Within r2SCAN+U, the cerium plutonium oxide Ce6PuO12 in R-3 is found to have a N(E_F) of 1.36 per eV per atom, a bare linear specific-heat coefficient γ_b of 61.0 mJ/(mol K²), a theoretical density of 7.14 g cm⁻³ and a DOS at the Fermi level (SOC included) of 1.36 per eV per atom.
Within DFT-r2SCAN, the nickel platinum phosphide NiPtP in P21/m is found to have an energy above the ground-state hull of 63 meV atom⁻¹, a cohesive energy per atom of 5.03 eV/atom, a N(E_F) of 0.33 per eV per atom, a bare linear specific-heat coefficient γ_b of 2.37 mJ/(mol K²), a theoretical density of 12.01 g cm⁻³ and a formation energy with SOC of -0.436 eV/atom.
CoRu3Al4 in I4/mmm was studied in DFT-r2SCAN, where its energy above the ground-state hull equals 7 meV atom⁻¹, its cohesive energy per atom equals 5.42 eV/atom, its N(E_F) equals 0.60 per eV per atom, its bare linear specific-heat coefficient γ_b equals 11.20 mJ/(mol K²) and its theoretical density equals 7.58 g cm⁻³.
ScGe2TaO6 in Amm2 was studied in DFT-PBEsol, where its lowest optical-branch frequency at the BZ center (negative for an imaginary mode) equals 80.95 1/cm, its average ε_∞ equals 5.400, its coefficient of linear expansion at room temperature averaged over the three principal axes equals 2.933 10⁻⁶/K, its heat-capacity-weighted average of the mode Grüneisen parameters at room temperature equals 0.373, its C_p(300 K) equals 198.9 J/(mol K) and its entropy S at T = 298.15 K equals 227.1 J/(mol K).
RhAu2In2Bi2 in C2/m was studied in DFT-r2SCAN, where its energy above the ground-state hull equals 46 meV atom⁻¹, its cohesive energy per atom equals 3.30 eV/atom, its N(E_F) equals 0.37 per eV per atom, its bare linear specific-heat coefficient γ_b equals 6.09 mJ/(mol K²), its theoretical density equals 11.35 g cm⁻³ and its formation energy with SOC equals -0.187 eV/atom.
the Y-Cu-Au compound YCuAu in P-6m2 was studied in DFT-r2SCAN, where its energy above the ground-state hull equals 53 meV atom⁻¹, its cohesive energy per atom equals 4.41 eV/atom, its N(E_F) equals 0.52 per eV per atom, its bare linear specific-heat coefficient γ_b equals 3.63 mJ/(mol K²), its theoretical density equals 9.68 g cm⁻³ and its formation energy with SOC equals -0.622 eV/atom.
Within r2SCAN, harmonic, the Mg-Zr-Ru compound MgZr5Ru6 in Immm is found to have a ratio of upper to lower edge energy of the lowest-energy phonon gap with the r2SCAN meta-GGA (taken as 1 if gapless) of 1.05, a r2SCAN ZPE of 33.5 meV atom⁻¹ and a phonon entropy at 298 K calculated with r2SCAN of 366 J/(mol K).
Within r2SCAN+U, TbCrO4 in I4122 is found to have a C_V at 50 K of 19.2 J/(mol K), a C_V at 100 K of 52.8 J/(mol K), a C_V at 200 K of 92.4 J/(mol K), a C_V at 298 K of 112.8 J/(mol K), a C_V at 600 K of 136.8 J/(mol K) and a C_V at 1000 K of 144.6 J/(mol K).
Hf2VSi2Ge in Cmmm was studied in PBEsol+DMFT, where its γ_el equals 11.352 mJ/(mol K²).
Within self-consistent phonons (a learned potential corrected by r2SCAN+rVV10, on DFT's structure as the potential relaxed it when warm), aluminum monotelluride (AlTe) in P63/mmc is found to have an onset temperature of phonon stability (SCPH, ML potential corrected to r²SCAN) of 0.0 K, a degree of anharmonicity σ at 600 K from SCPH with a machine-learned potential corrected to r2SCAN, neglecting zero-point vibrations of 0.27, a static frequency of the softest cell-doubling mode at 600 K (SCPH, r2SCAN-corrected potential) of 9 1/cm, a static frequency of the lowest Γ-point optical phonon at 600 K from SCPH with an r2SCAN-corrected potential of 13 1/cm, a minimum static SCPH frequency in the supercell at 600 K with a machine-learned potential corrected to r2SCAN of 9 1/cm and a S_vib (600 K, SCPH, r2SCAN-corrected MLIP) of 104.0 J/(mol K).
Within r2SCAN+rVV10, amorphous Al78La22 oxide (remark: a learned potential made the glass) is found to have a phonon entropy S_ph (T = 300 K) of 1.96 k_B per atom and a phonon zero-point energy of 82.2 meV atom⁻¹.
TlNdS2 in R-3m was studied in r2SCAN+rVV10, where its C_V at 50 K equals 41.6 J/(mol K), its C_V at 100 K equals 70.0 J/(mol K), its C_V at 200 K equals 90.0 J/(mol K), its C_V at 298 K equals 95.2 J/(mol K), its C_V at 600 K equals 98.4 J/(mol K) and its C_V at 1000 K equals 99.2 J/(mol K).
the La-Au-Ga-Al compound LaAuGaAl2 in Imm2 was studied in DFT-r2SCAN, where its energy above the ground-state hull equals 31 meV atom⁻¹, its cohesive energy per atom equals 4.18 eV/atom, its N(E_F) equals 0.24 per eV per atom, its bare linear specific-heat coefficient γ_b equals 2.85 mJ/(mol K²), its theoretical density equals 7.37 g cm⁻³ and its formation energy with SOC equals -0.727 eV/atom.
the Ta-Ru-Co compound Ta4Ru3Co in I4/mmm was studied in PBEsol+DMFT, where its γ_el equals 35.696 mJ/(mol K²).
Within DFT-r2SCAN, the Y-Mg-Nb compound YMg14Nb in Amm2 is found to have an energy above the ground-state hull of 98 meV atom⁻¹, a cohesive energy per atom of 2.08 eV/atom, a N(E_F) of 0.45 per eV per atom, a bare linear specific-heat coefficient γ_b of 17.0 mJ/(mol K²) and a theoretical density of 2.36 g cm⁻³.
Within PBEsol+DMFT, the Rh-Ag-Cu compound Rh2AgCu3 in P4/mmm is found to have a γ_el of 29.868 mJ/(mol K²).